DFT results

cubic BaRhSi (P2_13, No. 198), biaxially strained by -3% in the (110) plane
functional: PBEsol+DMFT
electronic heat capacity coefficient γ: 5.835 mJ/(mol K²)

(001) tetragonal NiPt surface (I4_1/amd, No. 141), d_slab = 5.7 Å
functional: PBEsol+DMFT
electronic heat capacity coefficient γ: 25.24 mJ/(mol K²)

trigonal dititanium nitride (Ti2N) (P-31m, No. 162)
functional: PBEsol+DMFT
electronic heat capacity coefficient γ: 6.714 mJ/(mol K²)

(010) orthorhombic MgRhSi2 surface (Cmcm, No. 63), d_slab = 4.5 Å
functional: PBEsol+DMFT
electronic heat capacity coefficient γ: 8.544 mJ/(mol K²)